Computed values

Cs3NbO4 [I-42m] | PBEsol | conventional cell volume 428.5 Å³ | number of atoms in the cell 16 | volume per atom 26.78 Å³
ZnYBa [P4/mmm] | PET-MAD-S 1.6 (machine-learned potential) | conventional cell volume (Z = 2) 197.8 Å³ | volume per atom 32.97 Å³